First-principles data

- CaLaFeMoO$_{6}$ (space group Pc, #7): r2SCANh total magnetic moment 3.0 μB/formula unit
- Cu2H (space group P-3m1): vdW-DF3-opt2 total magnetic moment 0.00 μB/formula unit